Computed values

Task: estimate the DFT-PBE result for Lu2O2Te (I4/mmm).
Answer: crystal density 9.17 g/cm^3, energy above the convex hull of competing phases -49 meV per atom and E_coh 6.24 eV/atom

Q: What does DFT-r2SCAN give for AgNO3 (P63/m)?
A: The crystal density is 4.46 g/cm^3, the energy above the convex hull of competing phases is 25 meV per atom and the E_coh is 3.51 eV/atom.
Experimentally, AgNO3 (orthorhombic, Pbca) has a density of 4352 kg/m³ (293 K).

Q: What does r2SCAN+rVV10 give for Li2ReBr6 (P-31m)?
A: The crystal density is 4.90 g/cm^3, the energy above the convex hull of competing phases is -33 meV per atom and the E_coh is 3.26 eV/atom.

Task: estimate the DFT-PBEsol result for CaNiGa2 (Cmcm).
Answer: crystal density 5.66 g/cm^3 and N(E_F) 0.47 per eV per atom